Calculated properties

According to r2SCAN, Al3 Au1 Mg2 (space group P6_3/mmc, No. 194) has an energy above the hull (EAH) of 10 meV atom⁻¹, an atomisation energy per atom of 3.20 eV/atom, a density of states at the Fermi level of 0.25 per eV per atom, a γ_bare of 3.48 mJ/(mol K²), a mass per unit volume of 5.11 g/cm³ and a formation enthalpy with spin-orbit coupling of -0.283 eV/atom. At the PBEsol+DMFT level, Sc3CoAl4 (space group Im-3m) shows an electronic specific-heat coefficient γ of 29.768 mJ/(mol K²). At the PBEsol+DMFT level, Cu1 Na2 S4 Sb1 (space group Pmm2, No. 25) shows an electronic specific-heat coefficient γ of 15.240 mJ/(mol K²). At the r2SCAN level, Cd1 Eu1 Pt1 (space group Pnma, No. 62) shows an energy above the hull (EAH) of 0.0 meV atom⁻¹, an atomisation energy per atom of 3.81 eV/atom, a density of states at the Fermi level of 0.58 per eV per atom, a γ_bare of 4.08 mJ/(mol K²), a mass per unit volume of 11.03 g/cm³ and a formation enthalpy with spin-orbit coupling of -0.810 eV/atom. According to PBEsol+DMFT, In9 Mo1 Nb2 (space group Fmmm, No. 69) has an electronic specific-heat coefficient γ of 23.40 mJ/(mol K²). According to PBEsol+DMFT, the (10-10) surface of Sr2RhGa6 (space group P-3m1) (10.4 Å film) has an electronic specific-heat coefficient γ of 9.036 mJ/(mol K²). According to r2SCAN, Co1 Ge1 Ni1 Ti1 (space group F-43m, No. 216) has an energy above the hull (EAH) of 119 meV atom⁻¹, an atomisation energy per atom of 4.93 eV/atom, a density of states at the Fermi level of 0.43 per eV per atom, a γ_bare of 4.08 mJ/(mol K²) and a mass per unit volume of 7.97 g/cm³. According to r2SCAN, Ga1 Ir4 Nb3 (space group P4/mmm, No. 123) has an energy above the hull (EAH) of 35 meV atom⁻¹, an atomisation energy per atom of 6.93 eV/atom, a density of states at the Fermi level of 0.63 per eV per atom, a γ_bare of 11.84 mJ/(mol K²), a mass per unit volume of 15.13 g/cm³ and a formation enthalpy with spin-orbit coupling of -0.583 eV/atom. At the r2SCAN level, Ni2 P2 Sr1 (space group P4/nmm, No. 129) shows an energy above the hull (EAH) of 63 meV atom⁻¹, an atomisation energy per atom of 4.38 eV/atom, a density of states at the Fermi level of 0.65 per eV per atom, a γ_bare of 7.70 mJ/(mol K²) and a mass per unit volume of 5.73 g/cm³. According to r2SCAN, Sc3VO (space group P4/mmm) has an energy above the hull (EAH) of 66 meV atom⁻¹, an atomisation energy per atom of 5.14 eV/atom, a density of states at the Fermi level of 0.50 per eV per atom, a γ_bare of 5.95 mJ/(mol K²) and a mass per unit volume of 3.81 g/cm³. At the r2SCAN level, Au1 Ca1 Si3 Y1 (space group Fmmm, No. 69) shows an energy above the hull (EAH) of 26 meV atom⁻¹, an atomisation energy per atom of 4.68 eV/atom, a density of states at the Fermi level of 0.37 per eV per atom, a γ_bare of 5.28 mJ/(mol K²), a mass per unit volume of 5.54 g/cm³ and a formation enthalpy with spin-orbit coupling of -0.757 eV/atom. At the r2SCAN+rVV10 level, Li1 Pa1 Se4 Zr1 (space group Imma, No. 74) shows an energy above the hull (EAH) of 71 meV atom⁻¹, an atomisation energy per atom of 5.14 eV/atom, a density of states at the Fermi level of 0.43 per eV per atom, a γ_bare of 7.07 mJ/(mol K²), a mass per unit volume of 5.89 g/cm³ and a formation enthalpy with spin-orbit coupling of -1.533 eV/atom. At the r2SCAN level, ordered Hf0.5Zr0.5O2 (space group P-4m2, No. 115) shows a vibrational entropy S_vib at T = 50 K of 4.5 J/(mol K), a vibrational entropy S_vib at T = 100 K of 15.6 J/(mol K), a vibrational entropy S_vib at T = 200 K of 39.0 J/(mol K), a vibrational entropy S_vib at T = 298 K of 59.1 J/(mol K), a vibrational entropy S_vib at T = 600 K of 103.8 J/(mol K) and a vibrational entropy S_vib at T = 1000 K of 140.1 J/(mol K). According to r2SCAN, Ba2Ca2Ga3 (space group C2/m) has an energy above the hull (EAH) of 103 meV atom⁻¹, an atomisation energy per atom of 2.75 eV/atom, a density of states at the Fermi level of 0.68 per eV per atom, a γ_bare of 11.13 mJ/(mol K²) and a mass per unit volume of 3.94 g/cm³. According to r2SCAN, Au2 Pd1 Ti2 (space group Cmcm, No. 63) has an energy above the hull (EAH) of 67 meV atom⁻¹, an atomisation energy per atom of 4.57 eV/atom, a density of states at the Fermi level of 0.55 per eV per atom, a γ_bare of 6.50 mJ/(mol K²), a mass per unit volume of 12.05 g/cm³ and a formation enthalpy with spin-orbit coupling of -0.521 eV/atom. According to r2SCAN, harmonic, Bi2 Mg2 Sr1 (space group P-3m1, No. 164) has an ω_upper/ω_lower of the lowest phonon gap (r2SCAN, 1 if none) of 1.32, a zero-point energy (ZPE) calculated with r2SCAN of 23.9 meV atom⁻¹ and an entropy of lattice vibrations at 298 K at the r2SCAN level of 207.5 J/(mol K).